zirconium disulfide (space group P6_3mc) / r2SCAN+rVV10 / B/G 1.66 / longitudinal wave velocity 4.23 km/s / transverse sound velocity 2.44 km/s / vm 2.71 km/s / TD 283 K / theoretical minimum κL 0.62 W/m-K